DFT results

CNNaO in R3m; hybrid DFT (HSE06); computed least direct gap 6.14 eV
rock salt MnO in Fm3̄m, start: HSE06; spin-polarised G0W0@HSE06; margin from the conduction edge up to the lowest empty d level by G0W0 from HSE06 2.06 eV
CrSnO(BO3) in Pnma; DFT (r2SCAN); largest atomic moment 2.37 μB; magnetisation 0.00 T; lead of parallel spins over the best other order -12 meV per magnetic atom
AlN₂P, sheet; DFT (r2SCAN); computed smallest direct gap 2.580 eV
BiSbSTe2 in R3m, sheet, 2 layers; MACE-MPA-0+D3(BJ) (machine-learned potential); cleavage energy 0.41 J/m²
NaAcO2 in I41/amd; DFT (r2SCAN); magnetic moment 0.00 μB per atom
MgSe₂Zn in R3̄m, -1% biaxial strain in the (0001) plane; HSEsol; computed smallest direct gap 1.541 eV
GeIrS in P2₁/c; DFT-PBE; density 9.70 g/cm³; energy above competing phases -103 meV/atom; cohesive energy 5.17 eV/atom
BFeNi in Ima2, (010) face, 5.0 Å film; SevenNet-0 (machine-learned potential); surface energy 2.47 J/m²
In₂LiRu in Fm3̄m; DFT (r2SCAN); share of sunlight that a flat surface absorbs 36 %; plasmonic quality −ε1/ε2 at 633 nm 0.45; reflectance at 633 nm 58 %; transmittance of daylight through a film 10 nm thick 35 %; contrast of the reflectance between polarisations at 633 nm 0 points; ratio of the second-greatest to the greatest of the three principal plasma energies 1
HgBe2P2 in P-3m1; DFT-PBEsol; density of states within about 0.2 eV of the Fermi level 0.219 states/eV per atom
CaHSi in Cmcm; r2SCAN+rVV10, from the optical spectrum; plasma energy of the free electrons 4.25 eV